DFT results

[r2SCAN+DMFT at 600 K with a fixed double counting, paramagnetic, with an assumed rate for phonons] Heusler Co2TiAl (remark: with mostly assumed scattering): resistivity at 600 K by DMFT = 82 μΩ cm
[r²SCAN] tetragonal MnPt2Zn (I4/mmm, no. 139): energy of formation = -0.7 eV/atom
[PET-OMat-S (machine-learned potential)] orthorhombic Nb5Pd (Cmmm, no. 65), under biaxial strain of +2% in the (010) plane, other dimensions fixed: lowest optical phonon at the zone centre (negative if imaginary) = 104.5 cm⁻¹
[r²SCAN] tetragonal Sr5Cu3 (I4/mcm, no. 140): electrons per atom (filled shells, Cu 3d) = 9.9, band centre from the Fermi level (filled shells, Cu 3d) = -2.76 eV
[r²SCAN] triclinic Li6Rh2O7 (P-1, no. 2): field gradient Vzz (Rh) = 9.23 ×10²¹ V/m², field gradient's asymmetry (Rh) = 0.42
[r2SCAN+rVV10] tetragonal SrLa2Te4 (I-42d, no. 122): net moment = 0.0 μB/atom
[HSE] tetragonal NbNi2Si2 (I4/mmm, no. 139) (remark: doubtful: it includes the strain energy of another functional's geometry): energy of formation = -0.7 eV/atom
[GGA-PBEsol] LiBa2O6Br (Fm-3m): density = 5.917 g/cm³, mean distance to the nearest neighbour = 2.057 Å, lattice constant a = 8.008 Å, mean distance from the Li site to its 6 nearest neighbours = 2.189 Å
[r²SCAN] tetragonal CaNi4Al8 (I4/mmm, no. 139): mean interband ε2 from 800 to 2500 nm = 42
[r2SCAN with HSE06 band edges] triclinic Ga27As26N (P1, no. 1), vacant As site, under growth conditions most conducive to the defect, on the 1a site at (0.87, 0.5, 0.22): formation energy with Fermi level at valence band top (charge +3) = 2.11 eV, formation energy with Fermi level at valence band top (charge +2) = 2.21 eV, formation energy with Fermi level at valence band top (charge +1) = 1.97 eV, formation energy with Fermi level at valence band top (charge 0) = 2.69 eV, formation energy with Fermi level at valence band top (charge -1) = 3.18 eV, formation energy with Fermi level at valence band top (charge -2) = 4.37 eV
[r2SCAN+rVV10 shifted to the HSE06 gap] monoclinic BaCuCl3 (P21/c, no. 14): refractive index at 589 nm (at 8° from a) = 1.84, refractive index at 589 nm (nearly perpendicular to the ab plane) = 1.86, refractive index at 589 nm (along b) = 1.87
[PET-MAD-S 1.6 (machine-learned potential)] Mg2STe (P3m1): lowest optical phonon at the zone centre (negative if imaginary) = 26.79 cm⁻¹